1. spinel ZnGa2O4 in Fd-3m: vdW-DF-C09 unit-cell volume 588.0 Å³, number of atoms in the cell 56
2. Mn2NiAl3 in P4/mmm: MACE-MPA-0 (machine-learned potential) unit cell volume (Z = 1) 77.57 Å³